DFT-PBEsol predicts that SmHfZr4GeNbO16 in P2221, no. 17 (temperature: 300) has a c-axis lattice thermal conductivity at 300 K (BTE, PBEsol) of 1.34 W/mK.